## CaPb3Te4 (#221)
PBEsol results
heat of formation: -0.68 eV/atom